DFT (PBEsol) gives Al₂Co (P-3m1) a net moment per formula unit of 0.48 μB.
DFT (PBE) gives I₆Na₂Zr (Fd-3m) a net moment per formula unit of 0.00 μB.
DFT (r2SCAN) predicts that PdInSn2 (Cmce) has a net moment per formula unit of 0.00 μB.
LAK predicts that Co3PdPt3 (R3) (remark: another spin order may be lower) has a net moment per formula unit of 7.48 μB.
DFT (r2SCAN) predicts that Ba₅LaP₃₂Th₂₅ (P2/m) has a net moment per formula unit of 0.00 μB.
DFT (r2SCAN) gives Au₅PdSc₄ (P4/mmm) a net moment per formula unit of 0.00 μB.
r2SCAN+rVV10 gives Co₄IrTa (F-43m) a net moment per formula unit of 7.46 μB.
DFT (r2SCAN) gives MgAmSi2O6 (C2/c) a net moment per formula unit of 0.00 μB.